Computed values

Task: estimate the HSE06 hybrid DFT result for a La(Hf)-La(Hf) pair in monoclinic HfO2 (remark: the host may rearrange around La_Hf–La_Hf(+1); a lower state of La_Hf–La_Hf(+1) may be missing; the host may rearrange around La_Hf(+2)).
Answer: binding energy (positive if they attract) (Fermi level at the host's own trapped hole's level) 0.44 eV

Task: estimate the HSE06 hybrid DFT result for a Na(i)-Ga(Si) pair in alpha-quartz O2Si (remark: the host may rearrange around Ga_Si–Na_i(-2); Ga_Si–Na_i(-2) may not be converged; some electrons of Ga_Si–Na_i(-2) may be the host's own; the host may rearrange around Na_i(-1)).
Answer: binding energy (positive if they attract) (Ga_Si(-1) + Na_i(-1) → Ga_Si–Na_i(-2)) 0.52 eV

Q: What does HSE06 hybrid DFT give for a Sc(Si)-B(Si) pair in 4H-CSi [P6_3mc]?
A: The binding energy (positive if they attract) (B_Si(0) + Sc_Si(0) → B_Si–Sc_Si(0)) is 1.14 eV, the binding energy (positive if they attract) (B_Si(-1) + Sc_Si(0) → B_Si–Sc_Si(-1)) is 0.62 eV and the binding energy (positive if they attract) (B_Si(-1) + Sc_Si(-1) → B_Si–Sc_Si(-2)) is -0.38 eV.

Q: What does HSE06 hybrid DFT give for a Ti(Hf)-La(Hf) pair in HfO4Zr [Pc] (ordered alloy) (remark: the host may rearrange around La_Hf–Ti_Hf(+1); the host may rearrange around La_Hf(+1))?
A: The binding energy (positive if they attract) (La_Hf(+1) + Ti_Hf(0) → La_Hf–Ti_Hf(+1)) is 0.34 eV.

Q: What does HSE06 hybrid DFT give for an In(Ga)-As(N) pair in GaN?
A: The binding energy (positive if they attract) (As_N(+1) + In_Ga(0) → As_N–In_Ga(+1)) is -0.15 eV and the binding energy (positive if they attract) (As_N(0) + In_Ga(0) → As_N–In_Ga(0)) is -0.24 eV.

Task: estimate the PBE0 result for Zn on In's site next to Zn on In's site in bixbyite In2O3 [Ia-3].
Answer: binding energy (positive if they attract) (Zn_In(0) + Zn_In(0) → Zn_In–Zn_In(0)) 1.47 eV and binding energy (positive if they attract) (Zn_In(-1) + Zn_In(-1) → Zn_In–Zn_In(-2)) -0.34 eV

Task: estimate the HSE06 hybrid DFT result for a Ti(Ga)-S(O) pair in β-Ga2O3 [C2/m].
Answer: binding energy (positive if they attract) (S_O(+2) + Ti_Ga(+1) → S_O–Ti_Ga(+3)) -0.85 eV, binding energy (positive if they attract) (S_O(0) + Ti_Ga(+1) → S_O–Ti_Ga(+1)) -0.32 eV and binding energy (positive if they attract) (S_O(0) + Ti_Ga(0) → S_O–Ti_Ga(0)) -0.18 eV

Q: What does HSE06 hybrid DFT give for a N(S)-Cl(S) pair in 2H-S2W [P6_3/mmc]?
A: The binding energy (positive if they attract) (Cl_S(+1) + N_S(-1) → Cl_S–N_S(0)) is 0.78 eV.

Task: estimate the r2SCAN meta-GGA result for a Zn(Al)-Si(Al) pair in α-Al2O3.
Answer: binding energy (positive if they attract) (Si_Al(+1) + Zn_Al(+1) → Si_Al–Zn_Al(+2)) -0.28 eV, binding energy (positive if they attract) (Si_Al(+1) + Zn_Al(0) → Si_Al–Zn_Al(+1)) 0.17 eV, binding energy (positive if they attract) (Si_Al(+1) + Zn_Al(-1) → Si_Al–Zn_Al(0)) 0.63 eV and binding energy (positive if they attract) (Si_Al(-1) + Zn_Al(-1) → Si_Al–Zn_Al(-2)) -0.03 eV

Q: What does r2SCAN meta-GGA give for C on O's site next to Mg on Zr's site in monoclinic ZrO2 [P21/c] (remark: the host may rearrange around C_O(+4))?
A: The binding energy (positive if they attract) (C_O(+4) + Mg_Zr(-2) → C_O–Mg_Zr(+2)) is 3.16 eV.

Task: estimate the r2SCAN meta-GGA result for a V(N)-Sc(Al) pair in AlN.
Answer: binding energy (positive if they attract) (Sc_Al(0) + v_N(+3) → Sc_Al–v_N(+3)) 0.34 eV, binding energy (positive if they attract) (Sc_Al(0) + v_N(+2) → Sc_Al–v_N(+2)) 0.55 eV, binding energy (positive if they attract) (Sc_Al(0) + v_N(+1) → Sc_Al–v_N(+1)) 0.46 eV, binding energy (positive if they attract) (Sc_Al(0) + v_N(0) → Sc_Al–v_N(0)) 1.03 eV, binding energy (positive if they attract) (Sc_Al(0) + v_N(-1) → Sc_Al–v_N(-1)) 1.70 eV and binding energy (positive if they attract) (Sc_Al(0) + v_N(-2) → Sc_Al–v_N(-2)) 1.76 eV

Task: estimate the PBE0 result for a P(Si)-Hf(Si) pair in beta-N4Si3 (remark: some electrons of Hf_Si–P_Si(-5) may be the host's own; Hf_Si–P_Si(-5) may not be converged; some electrons of Hf_Si(-2) may be the host's own; some electrons of P_Si(-3) may be the host's own).
Answer: binding energy (positive if they attract) (Hf_Si(-2) + P_Si(-3) → Hf_Si–P_Si(-5)) 0.65 eV

Task: estimate the r2SCAN meta-GGA result for a V(Si)-Te(Si) pair in Si (remark: the host may rearrange around v_Si(-2)).
Answer: binding energy (positive if they attract) (Te_Si(+1) + v_Si(-2) → Te_Si–v_Si(-1)) 2.74 eV and binding energy (positive if they attract) (Te_Si(0) + v_Si(-2) → Te_Si–v_Si(-2)) 2.68 eV

Task: estimate the r2SCAN meta-GGA result for a N(O)-Hf(Ge) pair in alpha-quartz GeO2 [P3_121].
Answer: binding energy (positive if they attract) (Hf_Ge(0) + N_O(+1) → Hf_Ge–N_O(+1)) 0.20 eV, binding energy (positive if they attract) (Hf_Ge(0) + N_O(0) → Hf_Ge–N_O(0)) -0.52 eV and binding energy (positive if they attract) (Hf_Ge(0) + N_O(-1) → Hf_Ge–N_O(-1)) -0.61 eV

Task: estimate the r2SCAN meta-GGA result for a V(Y)-Ge(Y) pair in cubic O3Y2 (remark: the host may rearrange around Ge_Y–v_Y(+1)).
Answer: binding energy (positive if they attract) (Ge_Y(+1) + v_Y(0) → Ge_Y–v_Y(+1)) 1.17 eV

Task: estimate the PBE0 result for a V(Ca)-V(Ca) pair in fluorite CaF2 (remark: the host may rearrange around v_Ca–v_Ca(-2)).
Answer: binding energy (positive if they attract) (v_Ca(-1) + v_Ca(-1) → v_Ca–v_Ca(-2)) 1.28 eV

Task: estimate the r2SCAN meta-GGA result for an O(i)-V(Ge) pair in zinc-blende GeSi (ordered alloy) (remark: v_Ge–O_i can rearrange into a lower defect; v_Ge(0) can rearrange into a lower defect).
Answer: binding energy (positive if they attract) (v_Ge(0) + O_i(0) → v_Ge–O_i(0)) 2.51 eV

Task: estimate the r2SCAN meta-GGA result for Hf on In's site next to W on In's site in InGaZnO4 [P2/m] (an ordered alloy) (remark: Hf_In–W_In(+4) may not be converged; W_In(+3) may not be converged).
Answer: binding energy (positive if they attract) (Hf_In(+1) + W_In(+3) → Hf_In–W_In(+4)) -0.53 eV

Task: estimate the HSE06 hybrid DFT result for N on O's site next to N on O's site in HfSiO4 [I41/amd].
Answer: binding energy (positive if they attract) (Fermi level at mid-gap) -0.37 eV, binding energy (positive if they attract) (Fermi level at the conduction band's bottom) -0.37 eV and binding energy (positive if they attract) (between neutral defects) 1.32 eV

Task: estimate the HSE06 hybrid DFT result for a H(i)-V(Te) pair in TeZn (remark: the host may rearrange around v_Te–H_i(-1); v_Te–H_i can rearrange into a lower defect; v_Te can rearrange into a lower defect).
Answer: binding energy (positive if they attract) (v_Te(0) + H_i(-1) → v_Te–H_i(-1)) 1.49 eV

Q: What does HSE06 hybrid DFT give for a V(B)-C(As) pair in cubic AsB?
A: The binding energy (positive if they attract) (C_As(-1) + v_B(0) + h⁺ → C_As–v_B(0)) is 1.00 eV, the binding energy (positive if they attract) (C_As(-1) + v_B(0) → C_As–v_B(-1)) is 0.41 eV, the binding energy (positive if they attract) (C_As(-1) + v_B(-1) → C_As–v_B(-2)) is 0.05 eV and the binding energy (positive if they attract) (C_As(-1) + v_B(-2) → C_As–v_B(-3)) is -0.37 eV.

Q: What does HSE06 hybrid DFT give for Ge on C's site next to P on C's site in C [Fd-3m]?
A: The binding energy (positive if they attract) (Fermi level at the valence band's top) is -1.94 eV, the binding energy (positive if they attract) (Fermi level at mid-gap) is -1.94 eV, the binding energy (positive if they attract) (Fermi level at the conduction band's bottom) is -1.62 eV and the binding energy (positive if they attract) (between neutral defects) is -1.62 eV.

Q: What does HSE06 hybrid DFT give for Al on La's site next to Sr on La's site in hexagonal La2O3 [P-3m1]?
A: The binding energy (positive if they attract) (Fermi level at mid-gap) is 0.14 eV, the binding energy (positive if they attract) (Fermi level at the conduction band's bottom) is -0.33 eV and the binding energy (positive if they attract) (between neutral defects) is 0.48 eV.

Task: estimate the r2SCAN meta-GGA result for a Ti(Mg)-B(Mg) pair in MgO (remark: B_Mg–Ti_Mg(-2) has rearranged away from the named sites; the host may rearrange around B_Mg–Ti_Mg(-2); some electrons of B_Mg–Ti_Mg(-2) may be the host's own; B_Mg–Ti_Mg can rearrange into a lower defect; some electrons of B_Mg(-2) may be the host's own).
Answer: binding energy (positive if they attract) (B_Mg(-2) + Ti_Mg(0) → B_Mg–Ti_Mg(-2)) 1.65 eV